Simulation summary

Q: What does DFT (PBEsol) give for La3ZnO4 (space group P-43m, no. 215)?
A: The unit cell volume (8 atoms) is 175.9 Å³.

Q: What does DFT (PBE) give for KLiMoN2 (space group P-4m2, no. 115)?
A: The volume of the unit cell is 83.29 Å³ and the number of atoms in the cell is 5.

Q: What does SevenNet-0 (machine-learned potential) give for LaFePdSb2 (space group P4/nmm, no. 129)?
A: The cell volume V is 220.1 Å³, the number of atoms in the cell is 10 and the volume per atom is 22.01 Å³.

Q: What does rVV10 give for ZrSn2SSe5 (space group P3m1, no. 156)?
A: The cell volume (Z = 1) is 235.2 Å³ and the volume per atom is 26.14 Å³.

Q: What does CHGNet 0.3.0 (machine-learned potential) give for D022 VPt3 (space group I4/mmm, no. 139)?
A: The volume of the conventional unit cell (8 atoms) is 120.0 Å³.

Q: What does PET-MAD-S 1.6 (machine-learned potential) give for Cs2NaF3 (space group P-3m1, no. 164)?
A: The unit cell volume (6 atoms) is 129.3 Å³ and the volume per atom is 21.56 Å³.

Task: estimate the r2SCAN+rVV10 result for MnHf4S8 (space group F-43m).
Answer: conventional cell volume 1117 Å³ and number of formula units Z 4

Task: estimate the GFN1-xTB (tight binding) result for In2PAs (space group P-4m2, no. 115).
Answer: volume of the conventional unit cell 109.0 Å³ and number of formula units Z 1

Q: What does r2SCAN+rVV10 give for C10H10N2S6Zn (space group C2/c, no. 15)?
A: The unit cell volume (116 atoms) is 1564 Å³.

Task: estimate the AM05 result for CoAuCuIn (space group F-43m, no. 216) (remark: doubtful).
Answer: unit cell volume (Z = 4) 234.5 Å³

Task: estimate the DFT (PBEsol) result for LaBi2O4Cl (space group P4/mmm, no. 123).
Answer: cell volume V 139.3 Å³ and number of atoms in the cell 8

Task: estimate the r2SCAN+rVV10 result for Ge3MoSe6 (space group P1).
Answer: unit cell volume 2024 Å³ and number of formula units Z 8

Q: What does r2SCAN+rVV10 give for Cs2TlSb7 (space group P-1, no. 2)?
A: The unit cell volume (Z = 2) is 923.0 Å³.

Task: estimate the PET-OMat-S+D3(BJ) (machine-learned potential) result for CsZnSb (space group P-6m2, no. 187).
Answer: unit cell volume (Z = 1) 107.4 Å³

Q: What does DFT (r2SCAN) give for GdCu2Al3 (space group P6/mmm)?
A: The unit cell volume (6 atoms) is 99.38 Å³ and the volume per atom is 16.56 Å³.

Q: What does DFT (r2SCAN) give for Mg2Pd (space group I4/mcm, no. 140)?
A: The volume of the unit cell is 225.6 Å³, the number of atoms in the cell is 12 and the volume per atom is 18.80 Å³.

Task: estimate the DFT (r2SCAN) result for Mg4CuIn (space group I422, no. 97).
Answer: volume of the unit cell 248.3 Å³, number of formula units Z 2 and volume per atom 20.69 Å³

Task: estimate the DFT (r2SCAN) result for Ti2MnSi2 (space group C2/m, no. 12).
Answer: unit cell volume 287.6 Å³ and number of formula units Z 4

Q: What does SevenNet-0 (machine-learned potential) give for Zn2GeSiN4 (space group Pc, no. 7)?
A: The cell volume V is 178.2 Å³ and the number of atoms in the cell is 16.

Q: What does DFT (PBEsol) give for Sc5AlN6 (space group C2/m, no. 12)?
A: The cell volume (24 atoms) is 258.1 Å³.

Task: estimate the DFT (PBE) result for BiTiO3 (space group Pm-3m, no. 221).
Answer: volume of the unit cell 62.50 Å³ and number of formula units Z 1

Q: What does DFT (PBE) give for Tb5Pr4Fe4Hg5 (space group P4/mmm, no. 123)?
A: The cell volume V is 444.2 Å³, the number of atoms in the cell is 18 and the volume per atom is 24.68 Å³.

Q: What does rev-vdW-DF2 give for BiSb3O6 (space group Cm)?
A: The volume of the conventional unit cell is 360.8 Å³ and the number of atoms in the cell is 20.

Task: estimate the DFT (PBE) result for In2GaAs3 (space group I-4m2, no. 119).
Answer: conventional cell volume 331.5 Å³ and number of formula units Z 2

Q: What does DFT (PBE) give for InAsS2 (space group P-6m2, no. 187)?
A: The volume of the conventional unit cell is 95.45 Å³ and the number of formula units Z is 1.

Task: estimate the DFT-LDA result for spinel cadmium gallate.
Answer: volume of the unit cell 632.0 Å³ and number of formula units Z 8

Task: estimate the DFT (r2SCAN) result for CoReAs2 (space group P63/mmc, no. 194).
Answer: conventional cell volume (8 atoms) 117.6 Å³

Task: estimate the DFT (r2SCAN) result for BaSrMgAs2 (space group Cmc21, no. 36).
Answer: conventional cell volume 611.7 Å³ and number of formula units Z 4

Task: estimate the MS2 result for Ba2ZrPbO6 (space group I4/m, no. 87).
Answer: volume of the unit cell (20 atoms) 304.4 Å³

Q: What does CHGNet 0.3.0 (machine-learned potential) give for manganese tungstate (MnWO4) (space group P2/c, no. 13)?
A: The unit-cell volume (12 atoms) is 146.9 Å³ and the volume per atom is 12.24 Å³.

Q: What does DFT (PBEsol) give for ScW (space group P4/nmm, no. 129)?
A: The cell volume is 76.73 Å³ and the number of formula units Z is 2.

Task: estimate the DFT (r2SCAN) result for Nd3Cu4Sn4 (space group Immm, no. 71).
Answer: unit-cell volume 479.6 Å³ and number of formula units Z 2